Simulation summary

| formula | space group | case | method | remark | surface energy [J/m²] |
|---|---|---|---|---|---|
| Zn₃Te₂Se(010) slab | Cc | - | r2SCAN+rVV10 | - | 0.46 |
| Zr₂Fe₂CSi₂(100) slab | C2/m | 11.9 Å film | PBEsol | - | 3.02 |
| MoO₅S(01-1) slab | P-1 | terminated by S over O | r2SCAN+U | - | 0.51 |
| intermetallic CoGa₂Al₆(010) slab | Immm | 11.9 Å film | HSE06 | doubtful: it includes the strain energy of another functional's geometry | 1.26 |
| intermetallic MnFe₈(10-11) slab | R-3 | - | r2SCAN | - | 2.33 |
| Pr₂B₄O₈ICl(001) slab | P-1 | - | r2SCAN+rVV10 | - | 0.17 |
| intermetallic Hf₂Ti₃Ga₄(10-2) slab | P2₁/c | - | r2SCAN | - | 2.12 |
| Sr3CaZn2 | P4/mmm | (110) surface, 10.9 Å film | PET-OMat-S (machine-learned potential) | - | 0.40 |
| CrMn2Si | P4/mmm | (110) surface, 5.9 Å film | MACE-MPA-0 (machine-learned potential) | - | 2.06 |
| hafnium chromium phosphide HfCrP | Pnma | (112) surface plane | r2SCAN | - | 1.87 |
| Ti3Al2O | P4132 | (310) surface | r2SCAN | - | 2.05 |
| LiNb6Ir | Pm-3 | (110) surface | r2SCAN | - | 2.44 |
| platinum selenide PtSe | P4₂/m | (101) surface plane | r2SCAN+rVV10 | - | 1.18 |
| BiICl₂(010) slab | Cmcm | - | r2SCAN+rVV10 | - | 0.14 |
| cerium erbium sulfide CeErS₃ | P2₁/m | (10-1) surface plane, terminated by S (out of CeS) over S, Er, Ce (out of CeS) and ErS₂ | r2SCAN | - | 0.88 |
| AuGeP₂(110) slab | I-42d | 9.8 Å film | HSE06 | doubtful: it includes the strain energy of another functional's geometry | 0.52 |